DFT results

compound, symmetry, theory, width of hyperbolic range [eV], mean interband ε2 from 800 to 2500 nm
rhombohedral Y-Mg-Al compound YMg2Al9, "R-3m, rhombohedral", r²SCAN, 0.00, 80
Y2Ni3AuGe4, P-4m2, r²SCAN, 0.00, 26
TaNb5W2, I4/mmm, r²SCAN, 0.00, 20
orthorhombic Sr-Y-Ag compound SrYAg10, "Pmmm, orthorhombic", r²SCAN, 0.00, 31
Y4Ru3Rh, Pmmm, r²SCAN, 0.00, 16
NiPd3Zn12, P4/mmm, r²SCAN, 0.00, 12
MgZr2Ni9, P4/mmm, r²SCAN, 0.00, 30
orthorhombic Zr-Ni-Zn compound ZrNi4Zn3, "Pmma, orthorhombic", r²SCAN, 0.00, 47
orthorhombic La-Sc-Pt compound LaSc3Pt2, "Pmc2_1, orthorhombic", r²SCAN, 0.00, 37
tetragonal Y-Ir-Ga compound YIr2Ga2, "P4/nmm, tetragonal", r²SCAN, 0.00, 29
tetragonal Y-Ag-In compound Y4AgIn3, "P4/mmm, tetragonal", r²SCAN, 0.00, 31
tetragonal Ag-Ga compound AgGa6, "P4/mmm, tetragonal", r²SCAN, 0.00, 61
tetragonal Rh-Ir-Zn compound Rh9IrZn2, "P4/mmm, tetragonal", r²SCAN, 0.00, 94
tetragonal thallium copper selenide TlCu4Se3, "P4/mmm, tetragonal", r²SCAN, 0.00, 4.8
Sr2Pd3Al5, Ibam, r²SCAN, 0.00, 46
Ra4Pd, P2/m, r2SCAN+rVV10, 0.00, 24
tetragonal copper gold indium telluride CuAu2InTe4, "I-42m, tetragonal", r2SCAN+rVV10, 0.00, 12
RhZnGa2, Cmcm, r²SCAN, 0.00, 24
orthorhombic Au-In compound AuIn4, "Ccce, orthorhombic", r²SCAN, 0.00, 68
Mg4Ag5Ga2, P2/m, r²SCAN, 0.00, 66
tetragonal calcium platinum gallium silicide Ca2Pt7GaSi3, "I-4m2, tetragonal", r²SCAN, 0.00, 31
orthorhombic Mg-Rh-Zn compound MgRh5Zn6, "Immm, orthorhombic", r²SCAN, 0.00, 27
TaNb4Al, C2/m, r²SCAN, 0.00, 58
tetragonal PrAsSe, "P4/nmm, tetragonal", r²SCAN, 1.79, 10